{"compound": "MgCm2VO6", "space_group": "C2/m", "method": "r2SCAN+U", "electron mass 9° off the a-axis [m0]": 2.8, "electron effective mass me* at 9° from the (001) normal [m0]": 3.5, "electron effective mass me* along the b direction [m0]": 3.7}
{"compound": "Na2LiLu3Rh3Sb3", "space_group": "Imm2, #44", "method": "TASK", "computed energy band gap [eV]": 0.64}
{"compound": "tungsten digermanide (WGe2)", "space_group": "Pnma, #62", "system": "at 600 K", "method": "r2SCAN", "3rd-order/2nd-order force ratio in percent for thermal displacements with classical statistics": 17, "Γ_4ph as a percentage of Γ_total for heat-carrying phonons": 9, "wave-like tunneling share of κL in percent": 3}
{"compound": "Hg4Br5ClI2", "space_group": "Fmm2, #42", "method": "r2SCAN+D3(BJ)", "avg. distance from Cl to its 2 NNs [Å]": 2.538}
{"compound": "BaGd2Cl8", "space_group": "C2/m, #12", "method": "r2SCAN+rVV10", "avg. Bader charge (Ba) [e]": 1.66, "avg. Bader charge (Gd) [e]": 2.13, "avg. Bader charge (Cl) [e]": -0.74}
{"compound": "TaRhGe", "space_group": "Pnma, #62", "system": "neutral missing Ge atom (VGe), Ge-rich", "method": "r2SCAN", "formation energy [eV]": 2.94}
{"compound": "hexagonal TaB2(10-11) on top of tetragonal HfH2(101)", "method": "r2SCAN+rVV10", "interface separation energy [J/m^2]": 2.89, "shortest nearest-neighbour distance across the interface [Å]": 1.98, "work function difference (TaB2 minus HfH2) [eV]": 0.75}
{"compound": "Y2Ag3AuAl4", "space_group": "P-4m2, #115", "method": "r2SCAN", "volume [Å3/atom]": 19.7}
{"compound": "LaZnPO", "space_group": "P4/nmm", "system": "O vacancy", "method": "HSE06", "remark": "further charges may be stable", "charge-state transition level (2+/+) referenced to the VBM [eV]": 0.89, "charge-state transition level (2+/+) under the CBM [eV]": 0.55}
{"compound": "Ra2CrPuO6", "space_group": "Fm-3m", "method": "r2SCAN+U", "effective DOS Nv (T = 300 K) [cm^-3]": 4.9e+20, "energy offset ΔE to the next same-spin valence band [eV]": 0.00, "separation of the valence-band edges of the two spin channels [eV]": 0.01}
{"compound": "Sc5TiNi6", "space_group": "Immm, #71", "method": "r2SCAN", "shear modulus μ [GPa]": 44.0, "Young's modulus of elasticity [GPa]": 118, "Poisson ratio (ν)": 0.34, "theoretical density [g cm⁻³]": 5.67, "bulk modulus [GPa]": 120, "universal elastic anisotropy index": 0.06}
{"compound": "Ge3Si3C2", "space_group": "Cm", "method": "MS0", "computed energy band gap [eV]": 0.00}
{"compound": "KInBr3", "space_group": "P-3, #147", "system": "Te atom occupying a Br lattice site (TeBr), site 6g at 0.09 0.39 0.12", "method": "r2SCAN+rVV10 with HSE06 band edges", "charge-state transition level (0/-) referenced to the VBM [eV]": 2.00, "charge-state transition level (0/-) under the CBM [eV]": 1.32}
{"compound": "ZB indium(III) phosphide", "system": "N atom occupying a P lattice site neighboring a missing In atom (NP–VIn)", "method": "HSE06", "remark": "N_P–v_In can rearrange into a lower defect", "charge-state transition level (2-/3-) referenced to the VBM [eV]": 0.89, "charge-state transition level (2-/3-) under the CBM [eV]": 0.46}
{"compound": "β-SbO2", "space_group": "C2/c", "system": "holes", "method": "r2SCAN+SOC", "maximum PF/τ at 300 K [×10¹⁰ W/(m K² s)]": 11, "maximum PF/τ at 600 K [×10¹⁰ W/(m K² s)]": 22, "maximum PF/τ at 900 K [×10¹⁰ W/(m K² s)]": 28}
{"compound": "LaIrSi", "space_group": "P6_3/mmc, #194", "method": "r2SCAN", "imaginary dielectric function ε2 (interband only) at 0.5 eV": 48, "imaginary dielectric function ε2 (interband only) at 0.75 eV": 51, "imaginary dielectric function ε2 (interband only) at 1 eV": 42, "imaginary dielectric function ε2 (interband only) at 1.25 eV": 24, "imaginary dielectric function ε2 (interband only) at 1.5 eV": 15, "imaginary dielectric function ε2 (interband only) at 2 eV": 14}